Simulation summary

r²SCAN run on Hf6PtZn5 in Immm finished: product of resistivity and electron mean free path along the least favourable axis = 27.1 ×10⁻¹⁶ Ω m²
r²SCAN run on CMnPdY2 in P4/mmm finished: product of resistivity and electron mean free path along the least favourable axis = 26.1 ×10⁻¹⁶ Ω m²